{"compound": "Ag2AsOF5", "space_group": "Imm2", "method": "r2SCAN", "me*[001] [m_e]": 0.53, "electron effective mass along the b axis [m_e]": 0.54, "me* along a [m_e]": 0.57}
{"compound": "AlTlCl4", "space_group": "Pnma, orthorhombic", "method": "r2SCAN+rVV10 shifted to the HSE06 gap", "direct-transition absorption onset at α = 1 × 10⁴ cm⁻¹ [eV]": 6.07, "computed absorption onset energy minus bandgap [eV]": 0.24, "direct-transition absorption onset at α = 10 × 10⁴ cm⁻¹ [eV]": 6.29, "589 nm absorption coefficient due to k-conserving transitions [per μm]": 0.00, "theoretical maximum power conversion efficiency of a 0.5 μm thick solar cell from direct absorption [%]": 0.0}
{"compound": "Bi3SbS3Te3", "space_group": "Pm, monoclinic", "method": "rVV10", "softest optical mode frequency at q = 0 (negative if unstable) [cm⁻¹]": -41.32}
{"compound": "LiBC", "space_group": "P63/mmc, hexagonal", "method": "r2SCAN", "V/N [A^3/atom]": 7.6}